Computed values

According to MACE-MPA-0 (machine-learned potential), a substitutional Cu impurity at the Zn site (Cu_Zn) (6-fold site) in tetragonal Zn₂TiO₄ (1 out of 8) has a substitution energy of 2.02 eV.
According to DFT-LDA, a substitutional Al impurity at the Si site (Al_Si) in MgInSiN₃ (space group Cc) (1 out of 8) (remark: doubtful: it includes the strain energy of another functional's geometry) has a substitution energy of 2.14 eV.
According to optB88-vdW, a substitutional Au impurity at the Ti site (Au_Ti) (7-fold site) in Ti₃B₄ (space group C2/m) (1 out of 15) (remark: doubtful: it includes the strain energy of another functional's geometry) has a substitution energy of 2.66 eV.
According to MACE-MPA-0 (machine-learned potential), Ga substituting for Ge (next to 2 Ge and 2 Si) in Sn2Ge3Si7 (space group Cm) (1 in 9) has a substitution energy of 0.07 eV.
According to HSE, a substitutional Hf impurity at the Ti site (Hf_Ti) in Ti₂Mo₃Si₃ (space group C2/c) (1 out of 8) (remark: doubtful: it includes the strain energy of another functional's geometry) has a substitution energy of 0.36 eV.
According to GGA-PBEsol, a substitutional Cr impurity at the Mn site (Cr_Mn) in G-phase MnAl₁₂ (1 out of 4) has a substitution energy of 0.37 eV.
According to r²SCAN, a substitutional Cd impurity at the Al site (Cd_Al) in Ti₃AlB₄ (space group Pmmm) (1 out of 4) has a substitution energy of 0.94 eV.
At the GGA-PBEsol level, a substitutional N impurity at the O site (N_O) in fluorite PuO₂ (1 out of 16) shows a substitution energy of 3.43 eV.
At the HSE level, Ti substituting for Al in Zr3AlC2 MAX phase (space group P63/mmc) (1 in 6) (remark: doubtful: it includes the strain energy of another functional's geometry) shows a substitution energy of 2.02 eV.
According to GGA-PBEsol, a substitutional Pb impurity at the Ga site (Pb_Ga) (next to 4 As) in GaAlAsSb (space group R3m) (1 out of 8) has a substitution energy of 1.21 eV.
At the GGA-PBEsol level, a substitutional Cd impurity at the In site (Cd_In) in Mg₅PdIn (space group P4/mmm) (1 out of 4) shows a substitution energy of 0.22 eV.
According to r²SCAN+rVV10, Mo substituting for Ti in ZrTiAs2 (space group P63mc) (1 in 8) (remark: doubtful: it includes the strain energy of another functional's geometry) has a substitution energy of 2.30 eV.
According to HSE, a substitutional Al impurity at the Ir site (Al_Ir) in tetragonal VIr (1 out of 16) (remark: doubtful: the cells may differ in a second way, such as a distortion that only some of them made, so their differences needn't come from the stated change) has a substitution energy of -0.69 eV.
According to AM05, a substitutional As impurity at the O site (As_O) (next to 1 Fe) in K₂NaFeO₃ (space group Cmme) (1 out of 12) (remark: doubtful: it includes the strain energy of another functional's geometry) has a substitution energy of 4.22 eV.
According to vdW-DF-C09, Ni substituting for Nb in 1T-NbS2 (space group P-3m1) (1 in 9) (remark: doubtful: it includes the strain energy of another functional's geometry) has a substitution energy of 3.02 eV.
According to r²SCAN, a substitutional Ti impurity at the Ba site (Ti_Ba) in BaZrO₃ (space group I4/mcm) (1 out of 6) has a substitution energy of 3.47 eV.
According to rVV10, a substitutional Ga impurity at the Ti site (Ga_Ti) in 1T-TiTe₂ (1 out of 9) has a substitution energy of 2.05 eV.
At the MACE-MPA-0 (machine-learned potential) level, Br substituting for Se (8-fold site) in Pd3Se2 (space group Cmcm) (1 in 12) shows a substitution energy of 0.52 eV.
At the HSE level, a substitutional Pb impurity at the In site (Pb_In) in In₂Se (space group P6₃/mmc) (1 out of 16) shows a substitution energy of 0.51 eV.
According to r²SCAN, a substitutional S impurity at the N site (S_N) (next to 2 Hf, 2 Nb and 2 Ti) in HfTi₂NbN₄ (space group Cmmm) (1 out of 16) has a substitution energy of 2.66 eV.
At the HSE level, a substitutional N impurity at the O site (N_O) (4-fold site) in KAgCO₃ (space group Ibca) (1 out of 12) shows a substitution energy of 4.03 eV.
According to PET-OMAD-S (machine-learned potential), a substitutional Be impurity at the Li site (Be_Li) in LiZrPdAl (space group F4̄3m) (1 out of 8) has a substitution energy of 0.52 eV.
According to AM05, a substitutional Mg impurity at the In site (Mg_In) in Au₂InAl₃ (space group P4̄m2) (1 out of 4) (remark: doubtful: it includes the strain energy of another functional's geometry) has a substitution energy of -0.40 eV.
According to HSE, a substitutional Al impurity at the Ge site (Al_Ge) in Pd₆Ge₂As (space group P31m) (1 out of 12) has a substitution energy of -1.24 eV.